{"compound": "PdPt4", "space_group": "C2/m", "system": "at 12 gigapascals", "method": "DFT-r2SCAN", "maximum distance from Pd to its first-shell neighbors [Å]": 2.752, "relative volume change [%]": -4.120}